DFT results

According to r2SCAN, PdAg2Se (Cmcm) has a computed band gap of 0.0 eV. At the HSE06 level, TaNiAl (F-43m) shows a computed band gap of 0.2 eV.